LiCu4FeO8 in C2/m was studied in r2SCAN, where its conventional cell volume (Z = 2) equals 271.6 Å³.

Bi<sub>2</sub>ZnY<sub>6</sub> in P-62m, hexagonal was studied in r2SCAN, where its conventional cell volume (Z = 1) equals 260.6 Å³ and its volume per atom equals 28.96 Å³.

ZnHg<sub>3</sub>S<sub>3</sub>Te in R3m, rhombohedral was studied in PBEsol, where its conventional cell volume (hexagonal axes) equals 618.2 Å³, its number of atoms in the cell equals 24 and its volume per atom equals 25.76 Å³.

KAt in Fm-3m, cubic was studied in r2SCAN, where its conventional cell volume equals 385.8 Å³, its number of atoms in the cell equals 8 and its volume per atom equals 48.22 Å³.

Al<sub>2</sub>Ga<sub>2</sub>PAs<sub>3</sub> in Cm, monoclinic was studied in MACE-MPA-0 (machine-learned potential), where its conventional cell volume equals 365.3 Å³ and its number of formula units Z equals 2.

LiAlO2 in I-42d was studied in OFR2, where its conventional cell volume equals 160.8 Å³, its number of atoms in the cell equals 16 and its volume per atom equals 10.05 Å³.

Within r2SCAN, CaLaGeSn in Amm2, orthorhombic is found to have a conventional cell volume (8 atoms) of 229.2 Å³.

SeBr<sub>5</sub>I in P-1, triclinic was studied in r²SCAN+rVV10, where its conventional cell volume (14 atoms) equals 489.3 Å³.

Ge<sub>7</sub>S<sub>3</sub>Se<sub>4</sub> in R3m, rhombohedral was studied in LDA, where its conventional cell volume (hexagonal axes) equals 854.8 Å³ and its number of formula units Z equals 3.

Within r²SCAN+rVV10, LaSe2 in P4bm is found to have a conventional cell volume of 622.3 Å³ and a number of atoms in the cell of 24.

α-quartz SiO<sub>2</sub> was studied in PBEsol, where its conventional cell volume (Z = 3) equals 116.2 Å³ and its volume per atom equals 12.91 Å³.

Within HSE06, Ga<sub>2</sub>NSb in P3m1, trigonal is found to have a conventional cell volume of 298.9 Å³ and a number of formula units Z of 4.

Al<sub>3</sub>Li<sub>5</sub>Si<sub>2</sub>P<sub>2</sub> in P-4m2, tetragonal was studied in HSE06, where its conventional cell volume (Z = 1) equals 199.3 Å³.

W2MoGe2Si4 in Fmm2 was studied in rSCAN, where its conventional cell volume equals 501.9 Å³, its number of formula units Z equals 4 and its volume per atom equals 13.94 Å³.

BiSrO<sub>2</sub>Cl in Cmcm, orthorhombic was studied in HSE06+D3, where its conventional cell volume equals 379.8 Å³ and its number of atoms in the cell equals 20.

Within PBEsol, Mo<sub>5</sub>W<sub>2</sub>Ta in P4/mmm, tetragonal is found to have a conventional cell volume of 249.6 Å³ and a number of atoms in the cell of 16.

Within PET-MAD-S 1.6 (machine-learned potential), SnPb<sub>6</sub>S<sub>7</sub> in R-3m, rhombohedral is found to have a conventional cell volume (hexagonal axes) of 1113 Å³ and a number of formula units Z of 3.

MgPb3SnTe5 in R3m was studied in HSE06, where its conventional cell volume (hexagonal axes, 30 atoms) equals 971.9 Å³.

rutile-type TaO<sub>2</sub> was studied in r²SCAN+rVV10, where its conventional cell volume (Z = 2) equals 69.84 Å³.

TiP<sub>2</sub> in I4/mcm, tetragonal was studied in r2SCAN, where its conventional cell volume equals 181.1 Å³ and its number of atoms in the cell equals 12.

Within r²SCAN+U, Cu3ScO6 in Cmmm is found to have a conventional cell volume of 203.4 Å³, a number of formula units Z of 2 and a volume per atom of 10.17 Å³.

Within r2SCAN, CdMg<sub>4</sub>S<sub>3</sub>Se<sub>2</sub> in R3m, rhombohedral is found to have a conventional cell volume (hexagonal axes) of 576.7 Å³, a number of formula units Z of 3 and a volume per atom of 19.22 Å³.

Ge4SSeTe2 in C2/m was studied in LDA, where its conventional cell volume equals 358.7 Å³ and its number of formula units Z equals 2.

Within MS1, BaMg4Ge3 in P4/mmm is found to have a conventional cell volume of 188.3 Å³ and a number of atoms in the cell of 8.

HgKCsSe<sub>2</sub> in I-4m2, tetragonal was studied in PET-OMat-S+D3(BJ) (machine-learned potential), where its conventional cell volume equals 336.5 Å³, its number of formula units Z equals 2 and its volume per atom equals 33.65 Å³.

Within r2SCAN, La<sub>2</sub>BaSi<sub>2</sub>O<sub>8</sub> in R-3, rhombohedral is found to have a conventional cell volume (hexagonal axes) of 525.7 Å³ and a number of atoms in the cell of 39.

VErO<sub>4</sub> in I4<sub>1</sub>/amd, tetragonal was studied in rVV10, where its conventional cell volume (Z = 4) equals 321.4 Å³.

Within LDA, hcp Mg in P63/mmc is found to have a conventional cell volume (2 atoms) of 43.38 Å³.

Within HSE06, SrHfO3 in Pnma is found to have a conventional cell volume (20 atoms) of 273.0 Å³.

Within PET-OMat-S (machine-learned potential), Ga<sub>4</sub>Pd<sub>4</sub>Nb<sub>3</sub>Zr in Cm, monoclinic is found to have a conventional cell volume of 390.1 Å³, a number of formula units Z of 2 and a volume per atom of 16.26 Å³.

Within PBEsol, AuScGe in P6<sub>3</sub>mc, hexagonal is found to have a conventional cell volume (Z = 2) of 109.2 Å³.

CsLaNb2O7 in P4/mmm was studied in MACE-MPA-0 (machine-learned potential), where its conventional cell volume equals 178.8 Å³, its number of atoms in the cell equals 11 and its volume per atom equals 16.25 Å³.